First-principles data

Crystal, Symmetry, Theory, Remark, Result
Cd2Pb2SSe3, "P3m1, No. 156", rMS-RPBEl, -, unit cell volume (8 atoms) 267.2 Å³
YIn, R-3m, DFT-LDA, -, "unit cell volume (hexagonal axes, Z = 3) 146.5 Å³"
Nb3Te, "Pm-3n, No. 223", r²SCAN, -, unit cell volume (Z = 2) 146.1 Å³
AuCu3-type uranium trialuminide, -, r²SCAN, -, unit cell volume (4 atoms) 78.84 Å³; volume per atom 19.71 Å³
MnPb4, Im-3m, DFT-LDA, -, unit cell volume (Z = 2) 272.6 Å³
Sr2LaNi, "P4mm, No. 99", PET-OMat-S (machine-learned potential), -, unit cell volume (4 atoms) 140.6 Å³
MnGa6, "Cmcm, No. 63", GGA-PBEsol, -, unit cell volume (28 atoms) 433.0 Å³
KLa2Y2In2N3, "R-3m, No. 166", r²SCAN, -, unit cell volume (hexagonal axes) 675.9 Å³; number of formula units Z 3
tetragonal perovskite lead(II) titanate, -, GGA-PBEsol, -, unit cell volume 63.18 Å³; number of formula units Z 1
ZrTi2Co3Cu6, "Fmmm, No. 69", r²SCAN, -, unit cell volume 597.3 Å³; number of formula units Z 4; volume per atom 12.44 Å³
Sr3Ca3IrPt2, "P-62m, No. 189", r²SCAN, -, unit cell volume 247.7 Å³; number of atoms in the cell 9
RbCa2Cl5, "Immm, No. 71", HSE, -, unit cell volume (16 atoms) 443.5 Å³
GeSi5C5Sn, P3m1, GGA-PBE, -, unit cell volume (Z = 1) 153.5 Å³
In3GaN4, "Pm, No. 6", GGA-PBE, -, unit cell volume 119.6 Å³; number of formula units Z 1
TiTaAl2, P4/mmm, r²SCAN, -, unit cell volume 64.80 Å³; number of atoms in the cell 4
Ca2SeF2, "P-3m1, No. 164", GGA-PBEsol, -, unit cell volume 90.09 Å³; number of formula units Z 1; volume per atom 18.02 Å³
PdIn2Se4, "Imma, No. 74", r2SCAN+rVV10, -, unit cell volume (28 atoms) 689.1 Å³
Au2AgZn4, "C2/m, No. 12", r²SCAN, -, unit cell volume (Z = 2) 232.9 Å³
SrAg2Zn2, "I4/mmm, No. 139", revPBE, doubtful: it relaxed to a cell whose proportions differ from the given one's by over 8%, unit cell volume 232.2 Å³; number of formula units Z 2
AgInBi, "R3m, No. 160", GGA-PBEsol, -, "unit cell volume (hexagonal axes, Z = 3) 218.3 Å³; volume per atom 24.26 Å³"
Cu7HgIn8Te16, I-4, HSEsol, -, unit cell volume 1941 Å³; number of formula units Z 2; volume per atom 30.33 Å³
CdZnTe2, R3m, DFT-LDA, -, unit cell volume (hexagonal axes) 358.2 Å³; number of formula units Z 3; volume per atom 29.85 Å³
Fe3Co5Pt8, Amm2, EAM (force field), -, unit cell volume (32 atoms) 411.3 Å³
K5NaSb2, "P3m1, No. 156", GGA-PBEsol, -, unit cell volume 317.5 Å³; number of atoms in the cell 8; volume per atom 39.68 Å³